First-principles data

With r2SCAN, we obtain for BaRhGe (space group P2₁/c) an absorptive part of the interband relative permittivity at 3 eV of 10 and an absorptive part of the interband relative permittivity at 5 eV of 5.2. Calculations on TiNbCu₂Sn₄ (space group P4mm) with r2SCAN yield an absorptive part of the interband relative permittivity at 3 eV of 21 and an absorptive part of the interband relative permittivity at 5 eV of 13.